DFT results

Calculations on NbSSe (P-6m2) with PBE+D3(BJ) yield a cell volume (6 atoms) of 119.3 Å³.
With DFT-r2SCAN, we obtain for fcc palladium a unit cell volume (4 atoms) of 59.85 Å³.
With WC, we obtain for KBeSb (P63/mmc) a volume of the unit cell (Z = 2) of 162.3 Å³.
Calculations on Ca2CdO6W (#146) with DFT-r2SCAN yield a cell volume (hexagonal axes) of 393.6 Å³ and a number of formula units Z of 3.
Calculations on Cu4N4Sn (#215) with PET-MAD-S 1.6 (machine-learned potential) yield a unit cell volume (9 atoms) of 105.3 Å³.
With DFT-r2SCAN, we obtain for Pb3SeTe2 (P-3m1) a conventional cell volume (Z = 1) of 197.8 Å³.
With r²SCAN+rVV10, we obtain for C13H11N3O3 (#7) a cell volume V (Z = 2) of 557.4 Å³ and a volume per atom of 9.290 Å³.
Calculations on Al2MoN4 (#122) with DFT-r2SCAN yield a conventional cell volume of 331.5 Å³ and a number of formula units Z of 4.
Calculations on SnW3 (#223) with DFT-PBEsol yield a unit cell volume of 131.7 Å³ and a number of formula units Z of 2.
Calculations on In4N3P (#215) with PET-OMAD-S (machine-learned potential) yield a cell volume V of 141.6 Å³ and a number of atoms in the cell of 8.
Calculations on Cl8HfZr (#3) with PET-OMAD-S+D3(BJ) (machine-learned potential) yield a unit-cell volume of 255.0 Å³ and a number of formula units Z of 1.
With SCAN, we obtain for Al3Ru4W (#47) a unit cell volume (8 atoms) of 107.6 Å³ and a volume per atom of 13.45 Å³.
Calculations on Be2H6Mg (#140) with DFT-r2SCAN yield a cell volume V of 276.5 Å³ and a number of atoms in the cell of 36.
With r²SCAN+rVV10, we obtain for NbS5W (#4) a unit cell volume of 541.8 Å³, a number of formula units Z of 4 and a volume per atom of 19.35 Å³.
Calculations on BaGa3La5 (#75) with DFT-r2SCAN yield a unit cell volume (72 atoms) of 2426 Å³.
With DFT-PBEsol, we obtain for Au5Rb (#191) a volume of the conventional unit cell of 127.7 Å³, a number of formula units Z of 1 and a volume per atom of 21.28 Å³.
Calculations on AsMgPSn (#24) with DFT-r2SCAN yield a volume of the conventional unit cell of 419.8 Å³ and a number of formula units Z of 4.
Calculations on As2CaCu2 (#164) with DFT-PBEsol yield a unit cell volume of 93.06 Å³ and a number of formula units Z of 1.
With MACE-MPA-0 (machine-learned potential), we obtain for hexagonal zinc telluride (#186) a cell volume V (Z = 2) of 119.7 Å³.
With DFT-r2SCAN, we obtain for AlHf2LiO6 (#123) a cell volume of 128.0 Å³ and a number of formula units Z of 1.
Calculations on half-Heusler NiSbSc (#216) with MACE-MPA-0 (machine-learned potential) yield a cell volume V of 228.0 Å³, a number of formula units Z of 4 and a volume per atom of 19.00 Å³.
With DFT-r2SCAN, we obtain for N3Sc2Ta (#194) a volume of the conventional unit cell (Z = 2) of 130.7 Å³.
With DFT-r2SCAN, we obtain for Pd6Te (#166) a volume of the unit cell (hexagonal axes) of 333.9 Å³, a number of formula units Z of 3 and a volume per atom of 15.90 Å³.
Calculations on IPbScSe2 (#119) with DFT (LDA) yield a unit cell volume of 330.2 Å³ and a number of atoms in the cell of 10.
Calculations on Pd3Mg2In (P-3m1) with PET-OMAD-S (machine-learned potential) yield a conventional cell volume of 96.41 Å³ and a number of formula units Z of 1.
With r²SCAN+rVV10, we obtain for Cl6PtSr (#15) a conventional cell volume of 795.2 Å³ and a number of formula units Z of 4.
With DFT-PBEsol, we obtain for Ga3NAsSb (Imm2) a volume of the conventional unit cell of 239.4 Å³ and a number of formula units Z of 2.
With r²SCAN+U, we obtain for BaCuB2O5 (C2) a unit cell volume of 236.7 Å³ and a number of formula units Z of 2.
With HSE06+D3(BJ), we obtain for SSe3TaW (#6) a volume of the conventional unit cell (6 atoms) of 113.6 Å³.
With PET-MAD-S 1.6 (machine-learned potential), we obtain for fcc calcium a cell volume V (4 atoms) of 172.5 Å³.
With DFT-r2SCAN, we obtain for CaH3Li (#167) a unit cell volume (hexagonal axes, Z = 6) of 291.6 Å³ and a volume per atom of 9.720 Å³.
Calculations on CaHMgP (#166) with DFT-PBEsol yield a unit cell volume (hexagonal axes) of 434.5 Å³ and a number of atoms in the cell of 24.